FeHf6P2 (P-62m, No. 189) by r2SCAN meta-GGA => absolute value of the spin moment μ_S at the Fe site (SOC included) 1.32 μ_B
Ta2O5(111)–Co(0001) interface by r2SCAN+rVV10 (remark: this method failed a lab check: a work of adhesion's change between two substrates) => W_sep 1.23 J/m², work of adhesion W_ad (at most 2γ_metal) 1.23 J/m², contact angle (CA) 121 °
alpha-tin(II) tungstate by r2SCAN meta-GGA => calculated bandgap 1.5 eV; vs lab value: band gap = 1.7 eV (α (orthorhombic), indirect, approximate)
CoCu2 (P-3m1, No. 164) by r2SCAN meta-GGA (remark: doubtful) => C11 250.0 GPa, C12 94.72 GPa, C13 78.18 GPa, C33 364.8 GPa, C44 19.02 GPa
orthorhombic BaTiO3(100) deposited on tetragonal Pb2ZrTiO6(110) [perovskite (100)] by r2SCAN+rVV10 => W_sep 2.59 J/m², shortest interatomic distance across the interface 1.99 Å, dipole potential step across the interface -2.47 eV
AlCu3Ni(11-20) surface (R3m, No. 160), 7.8 Å thick by r2SCAN meta-GGA => calculated bandgap 0.0 eV
Li6HoB3O9 (P21/c, No. 14), point defect V_O, 4e position (0.41, 0.55, 0.32), grown under conditions most conducive to this defect by r2SCAN with HSE06 band edges => defect formation energy at the valence band maximum (q = +2) -4.51 eV, defect formation energy at the valence band maximum (q = +1) -1.49 eV, defect formation energy at the valence band maximum (q = 0) 1.89 eV, defect formation energy at the valence band maximum (q = -1) 8.01 eV, defect formation energy at the valence band maximum (q = -2) 14.59 eV
alpha-quartz silicon(IV) oxide, F_i–S_O complex by r2SCAN meta-GGA => metastable ε(2+/1+) − E_v -0.72 eV
hexagonal InGaO3(11-20) deposited on anti-bixbyite Mg3P2(100) by r2SCAN+rVV10 => W_sep 1.95 J/m², shortest interatomic distance across the interface 1.91 Å, dipole potential step across the interface -1.10 eV
magnesium indium selenide (Fd-3m, No. 227) by r2SCAN+rVV10 => EFG asymmetry (Se) 0.00
Y3Pd12In (P4/mmm) by r2SCAN meta-GGA => CIELAB lightness L* 77, CIE 1976 a* coordinate -1, CIE 1976 b* coordinate -4, colour coordinate C* (CIELAB) 4
LaAg2In2 (I4/mmm) by r2SCAN meta-GGA => CIELAB lightness L* 77, CIE 1976 a* coordinate 4, CIE 1976 b* coordinate 16, colour coordinate C* (CIELAB) 16